Compound; Space group; Method; Result
In2Nb4O11; R-3c; at 0 K, the Pockels tensor; "largest component of the clamped Pockels tensor 0.00 pm/V; clamped n³r/ε in the optimal direction (ε parallel to the applied field) 0.00 pm/V; max. n³r^S 0.00 pm/V"
BaKNbO4; Cm; at 0 K, r2SCAN; "largest component of the clamped Pockels tensor 34.99 pm/V; maximum clamped electro-optic figure of merit n³r 297.5 pm/V; largest clamped electro-optic figure of merit n³r/ε with ε along the field 7.71 pm/V"
GeInLiTe4; I-4; at 0 K, r2SCAN+rVV10; "largest component of the clamped Pockels tensor 8.76 pm/V; max. n³r^S 185.2 pm/V; clamped n³r/ε in the optimal direction (ε parallel to the applied field) 18.42 pm/V"
alpha-cristobalite GaO4P; -; at 0 K, r2SCAN; "largest component of the clamped Pockels tensor 1.01 pm/V; maximum clamped electro-optic figure of merit n³r 3.9 pm/V; largest clamped electro-optic figure of merit n³r/ε with ε along the field 0.88 pm/V"